Calculated properties

Ti$_6$Ga$_2$N (I4/mmm, tetragonal) by PBEsol+DMFT => max. long-lived d moment (PM state) 0.242 μ_B, largest instantaneous d-electron local moment 1.639 μ_B, mass enhancement m*/m 1.301
Fe$_2$Co$_3$Pt$_5$ (P4/mmm, tetragonal) by DFT (PBEsol) => lattice parameter along the a axis 2.671 Å, length of lattice vector c 18.43 Å, ρ$_{calc}$ 15.96 g/cm3, mean NN distance 2.633 Å, separation of the closest pair of atoms 2.625 Å
Rb$_2$NiAs$_2$ (Cmcm, orthorhombic) by r²SCAN+rVV10 shifted to the HSE06 gap => RI (long-wavelength limit) 2.63, high-frequency dielectric constant 6.93, real part of the complex refractive index at 589 nm 3.41, long-wavelength birefringence 0.242, optical anisotropy Δn (589 nm) 0.589, energy at which direct absorption first reaches 1 per micrometre 1.97 eV
SnGe$_2$O$_6$ (P4$_2$/mnm, tetragonal), temperature: 300 by DFT (r2SCAN) => r2SCAN-BTE phonon thermal conductivity at 300 K, maximised over all directions 28.07 W m⁻¹ K⁻¹, directionally averaged lattice thermal conductivity κ$_l$ at 300 K for a monoisotopic composition (Peierls–Boltzmann equation, r2SCAN) 25.52 W m⁻¹ K⁻¹, four-phonon scattering rate of heat-carrying phonons normalized to their total rate at 300 K (Boltzmann equation, r2SCAN functional) 2.6 %, phonon mean-free-path at a normalised accumulated thermal conductivity of 0.5 at 300 K (Peierls–Boltzmann equation, r²SCAN) 63.9 nm, r2SCAN phonon thermal conductivity in the a direction at 300 K from Boltzmann transport theory 22.60 W m⁻¹ K⁻¹, b-axis κ$_l$ at T = 300 K obtained by solving the BTE with the r²SCAN functional 22.60 W m⁻¹ K⁻¹
zinc silicon nitride (ZnSiN$_2$) (P3m1, trigonal), under uniaxial strain of +1.5% in the [11$\bar{2}$0] direction, other dimensions fixed by DFT (PBEsol) => min. optical phonon freq. at Γ (imag. as negative) 163.0 cm-1
La$_3$Rh$_8$Bi (R3m, rhombohedral) by DFT (r2SCAN) => ρ$_{calc}$ 10.8 g/cm3
ε-tantalum(III) nitride (P$\bar{6}$2m, hexagonal), +1.6% biaxial strain parallel to (0001) by TM => near-Fermi-level density of states (DOS, window half-width ≈ 0.2 eV) 0.096 states/eV per atom, energy difference ΔE with respect to the unstrained lattice 12.00 meV atom⁻¹, direction-averaged in-plane stress σ$_{ip}$ (positive for tension) 10.58 GPa
Sc$_4$NiIr$_2$ (R$\bar{3}$m, rhombohedral) by DFT (r2SCAN) => color coordinate L* 74, redness (a*) 5, CIELAB b* (+ yellow, − blue) 9, chroma C* 11
BaSrPH (Amm2, orthorhombic) by r²SCAN+rVV10 => electron mass parallel to the b-axis 0.47 m₀, m$_e$* along a 0.53 m₀, conduction-band effective mass along c 1.1 m₀
Mg$_2$PtCu (Pmmm, orthorhombic) by DFT (r2SCAN) => absorption cross section per unit volume of a small sphere in water from 400 to 700 nm 20 μm²/μm³, absorption cross section per unit volume of a small sphere in water from 700 to 1350 nm 2.8 μm²/μm³
Sr$_2$SeBr$_2$ (R$\bar{3}$m, rhombohedral) by r²SCAN+rVV10 => computed smallest direct band-gap energy E$_g$,dir 4.23 eV
hexagonal WB$_2$(0001) on top of orthorhombic KCuO$_2$(110) by r²SCAN+rVV10 with HSE06 band edges (remark: this method failed a lab check: a barrier's change between two metals on one substrate) => Φ$_{Bn}$ 0.47 eV, Φ$_{Bp}$ 2.47 eV